Na2Lu(CO3)(PO4) (P21/m) by r2SCAN => volume 13.5 Å³/atom
rhombohedral Mg3Pd2In2 (R-3m) by r2SCAN => volume 19.2 Å³/atom
monoclinic RaCmF5 (C2/c) by r2SCAN => volume 16.7 Å³/atom
triclinic Ni4RhPt7 (P-1) by r2SCAN => volume 13.9 Å³/atom